At the MACE-MPA-0 (machine-learned potential) level, Ni<sub>7</sub>Ge<sub>2</sub>Si<sub>2</sub> (space group P3m1, trigonal) shows a volume of the conventional unit cell (11 atoms) of 133.5 Å³ and a volume per atom of 12.14 Å³. At the DFT (r2SCAN) level, AcThPTe (space group R3m) shows a volume of the unit cell (hexagonal axes) of 374.3 Å³ and a number of atoms in the cell of 12. According to DFT (r2SCAN), VNiSb (space group Pnma) has a unit-cell volume (Z = 4) of 190.2 Å³ and a volume per atom of 15.85 Å³. According to DFT (r2SCAN), AlB2-type ZrB<sub>2</sub> has a unit cell volume (3 atoms) of 30.85 Å³.